First-principles data

[AMSET without the carriers' screening of phonons (r2SCAN's bands fitted to HSE06's, with spin-orbit coupling)] Zn₂WO₄ in C2/c, No. 15: Fröhlich scattering fraction for electrons in the impurity-free crystal at 900 K = 98 %, AMSET n-type PF_best/PF_worst at 900 K and the optimal doping for the best axis = 1.9, peak n-type thermoelectric power factor S²σ at 900 K along the most favorable axis, from AMSET = 4.2 μW/(cm K²), AMSET n-type conductivity at 900 K for n = 10¹⁹ cm⁻³ = 1 S/cm, electron mobility at n = 10¹⁹ cm⁻³ and 900 K (AMSET) = 1 cm²/Vs